Calculated properties

YbPdAl<sub>2</sub> (Cmcm)
functional: r²SCAN
C11: 155 GPa
C12: 66.2 GPa
C13: 78.1 GPa
C22: 94.4 GPa
C23: 39.0 GPa
C33: 123 GPa

AlPu3S6 (Cmc21)
functional: r²SCAN
E above hull: 0.0 meV atom⁻¹
cohesive energy E<sub>c</sub>: 5.06 eV/atom
ρ<sub>calc</sub>: 6.52 g cm⁻³
energy of formation including the spin-orbit interaction: -1.924 eV/atom

LaSbS<sub>2</sub>Br<sub>2</sub> (P2<sub>1</sub>/c)
functional: HSE
theoretical energy gap: 3.0 eV

a-Ta<sub>0.51</sub>Ti<sub>0.49</sub>O<sub>2.25</sub>
functional: r2SCAN+rVV10
remark: a learned potential made the glass
harmonic heat capacity at 100 K: 0.156 J/(g K)
harmonic heat capacity at 150 K: 0.238 J/(g K)
harmonic heat capacity at 200 K: 0.304 J/(g K)
harmonic heat capacity at 250 K: 0.354 J/(g K)
harmonic heat capacity at room temperature: 0.391 J/(g K)
harmonic heat capacity at 400 K: 0.440 J/(g K)

Na3Sn2ClF6 (R-3c), interstitial H, in the growth that favours it most
functional: r2SCAN with HSE06 band edges
formation energy (E<sub>F</sub> = E<sub>g</sub>/2): 1.65 eV

ilmenite MgSnO<sub>3</sub>
functional: B1WC
theoretical energy gap: 4.2 eV
expt.: MgSnO3 (phase not stated): optical gap = 3.38 eV (film, direct allowed, spray-deposited from 1:1 Mg:Sn solution, annealed at 500 C, Tauc plot)

Ag<sub>2</sub>Zn<sub>2</sub>SiO<sub>5</sub> (P1)
functional: r²SCAN
ΔH<sub>f</sub>: -1.6 eV/atom

LaLuO3 (P3m1)
functional: SevenNet-0 (machine-learned potential)
V/N: 15 Å³/atom